Calculated properties

LiZrNO (Pmmn)
functional: DFT-PBEsol
cell volume (Z = 2): 86.15 Å³

YRhTe (F-43m, #216)
functional: mBEEF
cell volume (Z = 4): 269.9 Å³

Cu3AgI4 (P-43m, #215)
functional: GFN1-xTB (tight binding)
cell volume: 249.0 Å³
number of atoms in the cell: 8

Pt2NI (P-4m2, #115)
functional: DFT-PBEsol
cell volume (Z = 1): 73.18 Å³